Formula & Space group & Functional & Result \\
\hline
cubic ScK3F6 & - & rSCAN & unit cell volume 710.0 Å³; number of atoms in the cell 40 \\
Ti4N & #221 & TM & unit cell volume 71.93 Å³; number of formula units Z 1; volume per atom 14.39 Å³ \\
Ti4PdPt3Ge4 & P-43m & AM05 & unit cell volume 205.7 Å³; number of atoms in the cell 12 \\
MgGa2Se4 (magnesium gallium selenide) & #82 & WC & unit cell volume 354.8 Å³; number of atoms in the cell 14 \\
GaPt2Sc & #63 & MACE-MPA-0 (machine-learned potential) & unit cell volume 269.9 Å³; number of atoms in the cell 16; volume per atom 16.87 Å³ \\
In2SeS & #31 & PET-MAD-S 1.6 (machine-learned potential) & unit cell volume 209.2 Å³; number of atoms in the cell 8 \\
In3PSb2 & #139 & DFT-PBE & unit cell volume (12 atoms) 319.1 Å³ \\
TiLi2Cl6 & #162 & r2SCAN+D3(BJ) & unit cell volume 187.3 Å³; number of formula units Z 1 \\
RhIr2 & P-3m1 & r2SCAN+rVV10 & unit cell volume 41.74 Å³; number of formula units Z 1 \\
Bi2Se3 (bismuth(III) selenide) & #12 & GFN1-xTB (tight binding) & unit cell volume 495.2 Å³; number of formula units Z 4 \\
Al6NP3Sb2 & #156 & DFT-r2SCAN & unit cell volume 257.1 Å³; number of formula units Z 1 \\
Al7Ni2Nb2Ta & #8 & MACE-MPA-0 (machine-learned potential) & unit cell volume (Z = 2) 362.0 Å³ \\
Al4Co3Sc & #229 & DFT-r2SCAN & unit cell volume 212.7 Å³; number of formula units Z 2 \\
W4TiTa3 & #123 & vdW-DF3-opt1 & unit cell volume 130.8 Å³; number of atoms in the cell 8 \\
Pb2SSe & C2/m & DFT-PBEsol & unit cell volume (32 atoms) 862.0 Å³; volume per atom 26.94 Å³ \\
SnPbGe2 & Pmm2 & DFT-r2SCAN & unit cell volume 121.2 Å³; number of formula units Z 1 \\